DFT results

Task: estimate the r2SCAN+U result for monoclinic Fe2TiO5 (ferric titanate) (#6).
Answer: net magnetization μ₀M with unconstrained spin directions 0.00 T and net magnetisation per magnetic atom with non-collinear spins allowed 0.00 μ_B